First-principles data

| Formula | Space group | System | Functional | Result |
|---|---|---|---|---|
| monoclinic zirconia | - | Cl atom occupying an O lattice site neighboring a Ca atom occupying a Zr lattice site (Cl_O–Ca_Zr) | r²SCAN | metastable E(−/0) - E_VBM 0.34 eV |
| rutile germanium dioxide | P4₂/mnm | O vacancy neighboring a Ga atom occupying a Ge lattice site (V_O–Ga_Ge) | HSE | metastable E(0/+) - E_VBM 3.18 eV; metastable E_CBM - E(0/+) 0.56 eV; metastable E(−/0) - E_VBM 2.81 eV; metastable E_CBM - E(−/0) 0.93 eV |